{"formula": "AlFeRhTi", "sg": "#216", "case": "hole carriers", "xc": "HSE06 with spin–orbit coupling", "S (300 K, doping 1e+18 cm⁻³) [μV/K]": 501, "S (300 K, doping 1e+19 cm⁻³) [μV/K]": 307, "S (300 K, doping 1e+20 cm⁻³) [μV/K]": 137, "S (300 K, doping 1e+21 cm⁻³) [μV/K]": 34}
{"formula": "Sr3AlSb3", "sg": "Cmce", "case": "electrons", "xc": "r²SCAN with spin–orbit coupling", "remark": "The undoped crystal's own electrons and holes change the coefficient by 10 μV/K or more up to 10¹⁹ per cm³ at 900 K, and the second set's often at heavier doping and lower temperature too. Those values hang on the gap, and on giving electrons and holes the same relaxation time. r2SCAN usually makes a gap too narrow. HSE06 gives these bands a gap of 0.83 eV", "S (300 K, doping 1e+18 cm⁻³) [μV/K]": -398, "S (300 K, doping 1e+19 cm⁻³) [μV/K]": -208, "S (300 K, doping 1e+20 cm⁻³) [μV/K]": -76, "S (300 K, doping 1e+21 cm⁻³) [μV/K]": -35}
{"formula": "In3ScTe6Y2", "sg": "#12", "case": "n-type carriers", "xc": "HSE06 with spin–orbit coupling", "S (300 K, doping 1e+18 cm⁻³) [μV/K]": -11, "S (300 K, doping 1e+19 cm⁻³) [μV/K]": -97, "S (300 K, doping 1e+20 cm⁻³) [μV/K]": -186, "S (300 K, doping 1e+21 cm⁻³) [μV/K]": -51}
{"formula": "2H-LiNbS2", "case": "n-type carriers", "xc": "r²SCAN with spin–orbit coupling", "remark": "The undoped crystal's own electrons and holes change the coefficient by 10 μV/K or more up to 10¹⁹ per cm³ at 900 K, and the second set's often at heavier doping and lower temperature too. Those values hang on the gap, and on giving electrons and holes the same relaxation time. r2SCAN usually makes a gap too narrow. HSE06 gives these bands a gap of 1.14 eV", "S (300 K, doping 1e+18 cm⁻³) [μV/K]": -583, "S (300 K, doping 1e+19 cm⁻³) [μV/K]": -386, "S (300 K, doping 1e+20 cm⁻³) [μV/K]": -198, "S (300 K, doping 1e+21 cm⁻³) [μV/K]": -69}
{"formula": "InScSe2", "sg": "#160", "case": "n-type carriers", "xc": "HSE06 with spin–orbit coupling", "S (300 K, doping 1e+18 cm⁻³) [μV/K]": -513, "S (300 K, doping 1e+19 cm⁻³) [μV/K]": -318, "S (300 K, doping 1e+20 cm⁻³) [μV/K]": -141, "S (300 K, doping 1e+21 cm⁻³) [μV/K]": -56}
{"formula": "ZnV2O6", "sg": "P-1", "case": "electrons", "xc": "r²SCAN with spin–orbit coupling", "S (300 K, doping 1e+18 cm⁻³) [μV/K]": -692, "S (300 K, doping 1e+19 cm⁻³) [μV/K]": -494, "S (300 K, doping 1e+20 cm⁻³) [μV/K]": -297, "S (300 K, doping 1e+21 cm⁻³) [μV/K]": -119}
{"formula": "Ba4RhSbO8", "sg": "Cmmm", "case": "holes", "xc": "r²SCAN with spin–orbit coupling", "remark": "The undoped crystal's own electrons and holes change the coefficient by 10 μV/K or more up to 10¹⁹ per cm³ at 600 K and up to 10²⁰ at 900 K, and the second set's often at heavier doping and lower temperature too. Those values, of which some even have their sign reversed, hang on the gap, and on giving electrons and holes the same relaxation time. r2SCAN usually makes a gap too narrow. HSE06 gives these bands a gap of 1.84 eV", "S (300 K, doping 1e+18 cm⁻³) [μV/K]": 638, "S (300 K, doping 1e+19 cm⁻³) [μV/K]": 442, "S (300 K, doping 1e+20 cm⁻³) [μV/K]": 252, "S (300 K, doping 1e+21 cm⁻³) [μV/K]": 107}
{"formula": "HO3PTl", "sg": "#14", "case": "n-type carriers", "xc": "r²SCAN with spin–orbit coupling", "S (300 K, doping 1e+18 cm⁻³) [μV/K]": -578, "S (300 K, doping 1e+19 cm⁻³) [μV/K]": -381, "S (300 K, doping 1e+20 cm⁻³) [μV/K]": -196, "S (300 K, doping 1e+21 cm⁻³) [μV/K]": -58}